Simulation summary

Crystal & Space group & Theory & Result \\
\hline
wurtzite ZnO & #186 & PBE+D3(BJ) & unit cell volume 48.79 Å³; number of formula units Z 2 \\
Hf2Zr2GeO10 & #166 & PBEsol & unit cell volume (hexagonal axes) 469.9 Å³; number of formula units Z 3 \\
AgSbO3 & #227 & SCAN & unit-cell volume 1086 Å³; number of atoms in the cell 80; volume per atom 13.58 Å³ \\
W2Sn2Te5Se3 & #6 & rVV10 & cell volume 350.1 Å³; number of formula units Z 1 \\
RbAl3P6O20 & #20 & r2SCAN & unit-cell volume 1532 Å³; number of atoms in the cell 120 \\
K3Bi5O12 & #107 & r2SCAN & cell volume 615.6 Å³; number of formula units Z 2; volume per atom 15.39 Å³ \\
3R-NbS2 & #160 & PBE+rVV10L & conventional cell volume (hexagonal axes, Z = 3) 177.7 Å³ \\
K2NaBiF6 & #14 & r2SCAN & unit cell volume 341.4 Å³; number of formula units Z 2; volume per atom 17.07 Å³ \\
SrCuS2O6 & P-1 & r2SCAN & unit cell volume 547.2 Å³; number of atoms in the cell 40; volume per atom 13.68 Å³ \\
LiC2H & #11 & r²SCAN+rVV10 & unit cell volume (8 atoms) 100.4 Å³ \\
LuNi2 Laves phase & #227 & PBEsol & unit cell volume 337.9 Å³; number of formula units Z 8 \\
LaCu2P2 & #139 & PBEsol & unit cell volume (Z = 2) 163.6 Å³; volume per atom 16.36 Å³ \\
Hf2TiN3 & #12 & PET-OMAD-S (machine-learned potential) & unit cell volume 257.8 Å³; number of atoms in the cell 24; volume per atom 10.74 Å³ \\
LiSbO2 & #129 & LDA & unit cell volume 100.4 Å³; number of formula units Z 2 \\
IrMoO5 & Amm2 & PBEsol & cell volume (14 atoms) 180.9 Å³ \\
Ra5Ni5F29 & #1 & r²SCAN+U & unit cell volume (39 atoms) 684.5 Å³ \\
MnCoPdAu6 & #8 & HSE06 & cell volume V 299.3 Å³; number of atoms in the cell 18 \\
chalcopyrite CuAlTe2 & - & HSE06 & cell volume V 442.5 Å³; number of formula units Z 4 \\
SnSb2Te4 & #166 & rev-vdW-DF2 & unit cell volume (hexagonal axes, Z = 3) 684.8 Å³ \\
Mg2Pt6B & Fm-3m & HSE06 & conventional cell volume (Z = 4) 524.6 Å³; volume per atom 14.57 Å³ \\
CuHg7Cd24Se32 & P-43m & r²SCAN+rVV10 & unit cell volume 1809 Å³; number of formula units Z 1 \\
CsVS2 & I-42d & r2SCAN & cell volume V (Z = 4) 475.5 Å³; volume per atom 29.72 Å³ \\
HfGeO4 & #141 & PBEsol & unit-cell volume (24 atoms) 278.3 Å³ \\
Nb3AsN & Pm-3m & rMS-RPBEl & volume of the unit cell 74.40 Å³; number of formula units Z 1 \\